Computed values

Calculations on NaBiIn2Br6 (P21/c) with r²SCAN+rVV10 yield a shortest Bi–Br bond length of 2.86 Å, a shortest Na–Br bond length of 2.90 Å and a shortest In–Br bond length of 3.18 Å.
With r²SCAN with spin–orbit coupling, we obtain for CuAgGeSe3 (Cc) (remark: The undoped crystal's own electrons and holes change the coefficient by 10 μV/K or more up to 10¹⁹ per cm³ at 300 K, up to 10²⁰ at 600 K and up to 10²⁰ at 900 K, and the second set's often at heavier doping and lower temperature too. Those values, of which some even have their sign reversed, hang on the gap, and on giving electrons and holes the same relaxation time. r2SCAN usually makes a gap too narrow. HSE06 gives these bands a gap of 0.41 eV) a Seebeck coefficient S of the undoped material at 300 K of -62 μV K⁻¹, a Seebeck coefficient S of the undoped material at 600 K of -48 μV K⁻¹ and a Seebeck coefficient S of the undoped material at 900 K of -55 μV K⁻¹.